Simulation summary

At the r2SCAN level, orthorhombic BaGeSe2 [Pmc2_1] shows a powder d of 30.3 pm/V, a largest d with pump and harmonic polarised alike of 52.8 pm/V and a Miller ratio of 0.076 pm/V.